First-principles data

Q: What does r²SCAN+U+rVV10 give for V2Te2O7F2 [P-1]?
A: The share of the heat-carrying phonons' scattering that is by four-phonon collisions at 300 K by the Boltzmann equation in r2SCAN+U is 29.0 % and the free path beyond which half of the heat is carried at 300 K by the Boltzmann equation in r2SCAN+U is 7.5 nm.

Q: What does r²SCAN+U give for tetragonal LiNiNbO4 [P4_122] (temperature: 300)?
A: The share of the heat-carrying phonons' scattering that is by four-phonon collisions at 300 K by the Boltzmann equation in r2SCAN+U is 7.1 %, the free path beyond which half of the heat is carried at 300 K by the Boltzmann equation in r2SCAN+U is 62.3 nm and the rise in the lattice thermal conductivity in r2SCAN+U at 300 K with one isotope of each element is 0.55 %.

Q: What does r²SCAN+U give for ScVO3 [Ibca] (temperature: 300)?
A: The share of the heat-carrying phonons' scattering that is by four-phonon collisions at 300 K by the Boltzmann equation in r2SCAN+U is 2.1 % and the free path beyond which half of the heat is carried at 300 K by the Boltzmann equation in r2SCAN+U is 90.5 nm.